Simulation summary

Within r²SCAN+rVV10, the lanthanum rhodium bromide La7RhBr12 [#148] is found to have an energy above hull of 50 meV/atom, a cohesive energy of 4.58 eV/atom, a states at Fermi level of 0.43 per eV per atom, an unenhanced Sommerfeld coefficient of 20.2 mJ/(mol K²) and a density of 4.90 g/cm³.

Ti2ZnN MAX phase was studied in PBEsol+DMFT, where its electronic heat capacity coefficient γ equals 5.788 mJ/(mol K²).